DFT results

Formula; Symmetry; System; Functional; Result
Au3As; Pmmn; -; r2SCAN meta-GGA; V/N 20 Å³ per atom
Pt3VSe4Te4; #156; spins antiparallel between neighbouring (0001) planes; r2SCAN+D3(BJ); magnetization M 0.0 μB per atom
AuRh2La4; #122; -; r2SCAN meta-GGA; "stiffness matrix element C11 86.6 GPa; stiffness matrix element C12 40.5 GPa; stiffness matrix element C13 43.5 GPa; stiffness matrix element C33 84.1 GPa; stiffness matrix element C44 8.4 GPa; stiffness matrix element C66 6.5 GPa"
Bi(0001) on top of Sb2S3(100); -; -; r2SCAN+rVV10; "minimum atom–atom distance between film and substrate 3.44 Å; potential step due to the interface dipole -0.23 eV"